Computed values

Fe3Pd (Cmmm) by PBE → volume of the conventional unit cell (Z = 2) 103.4 Å³